We ran DFT (r2SCAN) on LuZrBi [I4/mmm, no. 139] and found that its unit cell volume (Z = 4) is 307.0 Å³. We ran r2SCAN0 on ordered Ba₀.₁₂₅Ca₀.₈₇₅TeF₆ [I4mm, no. 107] and found that its cell volume (128 atoms) is 2572 Å³ and its volume per atom is 20.09 Å³. When zinc aluminum telluride [Pmm2, no. 25] is calculated with r2SCAN+rVV10, the unit-cell volume (Z = 1) is 214.7 Å³ and the volume per atom is 30.67 Å³. We ran DFT (r2SCAN) on BaZn2N2 [I41/amd] and found that its unit-cell volume (20 atoms) is 366.0 Å³ and its volume per atom is 18.30 Å³. We ran DFT-PBEsol on Ca4BaTe5 [I4/mmm] and found that its cell volume is 672.1 Å³ and its number of formula units Z is 2. We ran r2SCAN+rVV10 on Al₂CS [I4̄2d, no. 122] and found that its volume of the unit cell is 242.4 Å³ and its number of formula units Z is 4. When NiCu [Pm3̄m, no. 221] is calculated with PET-OMat-S (machine-learned potential), the unit-cell volume is 22.48 Å³, the number of formula units Z is 1 and the volume per atom is 11.24 Å³. When Nb₃CuAu₂Zn₆ [Cmmm, no. 65] is calculated with DFT (r2SCAN), the unit cell volume is 366.7 Å³, the number of atoms in the cell is 24 and the volume per atom is 15.28 Å³. We ran r2SCAN+rVV10 on CaLa₂Bi₃ [Immm, no. 71] and found that its cell volume is 428.8 Å³, its number of atoms in the cell is 12 and its volume per atom is 35.73 Å³. When Ba₂HfSe₄ [I4/mmm, no. 139] is calculated with WC, the unit-cell volume (Z = 2) is 424.8 Å³. We ran DFT-PBEsol on CsHgBr₃ [Pm3̄m, no. 221] and found that its unit cell volume is 170.7 Å³ and its number of atoms in the cell is 5. When Ag₂InSn₂ [P1̄, no. 2] is calculated with DFT (r2SCAN), the volume of the conventional unit cell is 236.2 Å³, the number of atoms in the cell is 10 and the volume per atom is 23.62 Å³. We ran PET-MAD-S 1.6 (machine-learned potential) on TiCuAl₂ [P6̄m2, no. 187] and found that its volume of the conventional unit cell is 58.86 Å³ and its number of atoms in the cell is 4. When Cu₂Se₃ [Pnnm, no. 58] is calculated with r2SCAN+rVV10, the unit-cell volume is 399.6 Å³ and the number of atoms in the cell is 20. We ran r2SCAN+D4 on Na2SrGeS4 [R3c] and found that its cell volume (hexagonal axes, 144 atoms) is 3322 Å³. When Ru4GeSi3 [P21] is calculated with SevenNet-l3i5 (machine-learned potential), the cell volume is 219.6 Å³, the number of formula units Z is 2 and the volume per atom is 13.73 Å³.